Calculated properties

crystal  space group  case  method  remark  result
triclinic S  P-1, no. 2  pressure: 1 GPa  rev-vdW-DF2  -  hole mass (harmonic mean over directions) 2.560 m_e
monoclinic AlGa3Se4Te2  Cm, no. 8  -  DFT (r2SCAN)  -  hole mass (harmonic mean over directions) 0.833 m_e
tetragonal KLiWO4  I-4, no. 82  -  TASK  doubtful  hole mass (harmonic mean over directions) 6.136 m_e
tetragonal Rb2SF4Br2  I4/mmm, no. 139  -  MS2  doubtful  hole mass (harmonic mean over directions) 0.580 m_e
monoclinic K2CaHfS4  P2/m, no. 10  -  optB86b-vdW  -  hole mass (harmonic mean over directions) 0.564 m_e; shear modulus (Hill average) 31.13 GPa; Young's modulus (Hill average) 76.71 GPa; Poisson's ratio (Hill average) 0.232; longitudinal speed of sound in a polycrystal 4.939 km/s
MgCd3SeTe3  R3m  -  DFT (PBEsol)  -  hole mass (harmonic mean over directions) 0.195 m_e
monoclinic Cd3Zn3S2Te3Se  Pm, no. 6  -  DFT (PBEsol)  -  hole mass (harmonic mean over directions) 0.179 m_e; energy of mixing from Cd3Zn3S2Se4 and Cd3Zn3S2Te4 in the Pm structure -1.943 meV/atom
monoclinic CdAsO2Cl  P21/m, no. 11  -  r2SCAN+D4  -  hole mass (harmonic mean over directions) 1.477 m_e